compound & theory & remark & work of separation [J/m²] \\
\hline
P63/mmc Nb2GaC(0001) on 6H SiC(0001)B & r²SCAN+rVV10 & this method failed a lab check: work of separation & 5.67 \\